Simulation summary

Calculations on Mo₅B₂P (space group I4/mcm) with HSE06 yield a unit cell volume of 389.3 Å³ and a number of formula units Z of 4.
Calculations on TaNb₄W (space group C2/m) with PBEsol yield a unit cell volume of 205.9 Å³, a number of atoms in the cell of 12 and a volume per atom of 17.16 Å³.